DFT results

Calculations on Ag2AuV3S6 (P-62m) with r²SCAN yield a B/G ratio of 1.87, a longitudinal sound velocity of 4.64 km/s, a vt of 2.59 km/s, a vm of 2.89 km/s, a Debye temperature θD of 332 K and an amorphous limit of the lattice thermal conductivity of 0.82 W m-1 K-1.
With r2SCAN with HSE06 band edges, we obtain for a-Al2O3 with a crystalline Hf3WC4 metal gate, with 4.5 O/nm² at the interface (remark: a learned potential made the glass; doubtful) a φBp of 4.38 eV.
Calculations on Zr6VIr5 (Cmmm) with r²SCAN yield an electron occupation of the 4d subshell per zirconium atom of 3.0, an EF-referenced center of mass of the occupied Zr 4d partial DOS of -3.10 eV, an electron occupation of the 3d subshell per vanadium atom of 4.1, an EF-referenced center of mass of the occupied V 3d partial DOS of -1.05 eV, an electron occupation of the 5d subshell per iridium atom of 8.0 and an EF-referenced center of mass of the occupied Ir 5d partial DOS of -3.53 eV.
Calculations on Sc3In3GaN7 (R3m) (+1% equibiaxial strain in (0001)) with r²SCAN yield an E_strain of 3.348 meV atom⁻¹ and an average in-plane stress (σxx + σyy)/2 (tensile > 0) of 4.527 GPa.
With PET-OMAD-S (machine-learned potential), we obtain for chalcopyrite CdGeAs2 (under +3.6% shear between [001] and [110]) a lowest zone-center optical phonon frequency (negative if imaginary) of 40.94 cm⁻¹.
With r2SCAN+rVV10, we obtain for BaBi2S4 (R-3m) a mh* (harmonic average over directions) of 0.906 m0.
With r²SCAN, we obtain for RhIn2Sn (Cmcm) an atomic volume of 21.0 Å³/atom.
Calculations on a-SiO2-B2O3-P2O5 (20.3 mol% B2O3 and 6.3 mol% P2O5, balance SiO2) with r2SCAN+rVV10 (remark: a learned potential made the glass; the cells have voids) yield a specific heat capacity in the harmonic approximation at 100 K of 0.285 J g⁻¹ K⁻¹, a specific heat capacity in the harmonic approximation at 150 K of 0.434 J g⁻¹ K⁻¹, a specific heat capacity in the harmonic approximation at 200 K of 0.562 J g⁻¹ K⁻¹, a specific heat capacity in the harmonic approximation at 250 K of 0.673 J g⁻¹ K⁻¹, a specific heat capacity in the harmonic approximation at 300 K of 0.768 J g⁻¹ K⁻¹ and a specific heat capacity in the harmonic approximation at 400 K of 0.918 J g⁻¹ K⁻¹.
Calculations on Ca2Ni2Sn (Immm) with r²SCAN yield a CIE L* of 77, an a* value of 2, a b* coordinate in CIELAB colour space of 4 and a C*ab of 5.
With r2SCAN+rVV10, we obtain for TaS2Br2 (P-1) a conduction-band effective mass at 10° from [110] of 0.68 m0, a conduction-band effective mass at 2° from [1−10] of 2.8 m0 and an electron effective mass at 9° from the normal to the ab plane of 8.5 m0.
Calculations on a neutral In vacancy (site 1 of 2) in In3GaN4 (P-4m2) (periodic cell with 32 atoms) with HSE06 yield a computed widest band gap in the vicinity of the Fermi level of 0.739 eV, a computed occupied-unoccupied gap of 0.739 eV, a net spin magnetic moment per cell of 3 μB and a highest spin moment of any atom of 0.743 μB.
Calculations on Cs2OsBr5Cl (I4mm) with r2SCAN+rVV10 yield a computed energy gap of 0.34 eV.
With r2SCAN+rVV10, we obtain for V2CSe2 (R-3m) a largest spin magnetic moment in an atom-centered sphere of 0.21 μB.
With r²SCAN, we obtain for K3BiO3 (I-43m) a K-projected mean phonon frequency of 133 cm⁻¹, a Bi-projected mean phonon frequency of 101 cm⁻¹ and an O-projected mean phonon frequency of 329 cm⁻¹.
Calculations on Li2SrI4 (C2/m) with G0W0+BSE yield a binding energy of the lowest Q = 0 exciton of 1.057 eV, an excitation energy of the lowest-lying bright excitonic state of 5.365 eV and a 589 nm refractive index with excitonic contributions included of 1.871.
Calculations on PtSiBi (C2/m) with r²SCAN yield a distance between the nearest platinum and silicon atoms of 2.40 Å and a distance between the nearest platinum and bismuth atoms of 2.85 Å.